compound & space group & functional & remark & Seebeck coefficient S of the undoped material at 300 K along the principal axis of lowest conductivity [μV K⁻¹] & Seebeck coefficient S of the undoped material at 600 K along the principal axis of lowest conductivity [μV K⁻¹] & Seebeck coefficient S of the undoped material at 900 K along the principal axis of lowest conductivity [μV K⁻¹] \\
\hline
PdP$_2$ & #15 & r2SCAN+SOC & The undoped crystal's own electrons and holes change the coefficient by 10 μV/K or more up to 10¹⁸ per cm³ at 600 K and up to 10¹⁹ at 900 K, and the second set's often at heavier doping and lower temperature too. Those values, of which some even have their sign reversed, hang on the gap, and on giving electrons and holes the same relaxation time. r2SCAN usually makes a gap too narrow. HSE06 gives these bands a gap of 0.99 eV & 536 & 139 & 17 \\